DFT results

| compound | symmetry | method | result |
|---|---|---|---|
| Hf2Zr2Nb2C3N3 | Pm, No. 6 | DFT-PBEsol | unit-cell volume (12 atoms) 138.9 Å³ |
| SrSn2Ge2 | P-3m1, No. 164 | DFT (LDA) | unit cell volume (Z = 1) 132.3 Å³ |